DFT results

formula  symmetry  functional  net magnetic moment μ [Bohr magnetons per atom]
SrNbO2N  Pmc21  r2SCANh  0.00
ZrCoGa5  P4/mmm  DFT-r2SCAN  0.00
Cs6OS2  Fm-3m  r2SCAN+rVV10  0.00
Cs2YbI2F2  I4/mmm  r2SCAN+rVV10  0.00
La6SnSb  Fm-3m  r2SCAN+rVV10  0.00
Th7Ni3As14  Imm2  DFT-r2SCAN  0.00
LiTc3Pd2  P-6m2  DFT-r2SCAN  0.00
LiSrN  P42/mmc  r2SCANh  0.00
KLiO  C2/c  DFT-PBE  0.00
VW6Mo2As  P4/nmm  DFT-r2SCAN  0.00
Y2MgPd2  P4/mbm  DFT-PBEsol  0.00
ScZrCd2  Pm-3m  DFT-r2SCAN  0.13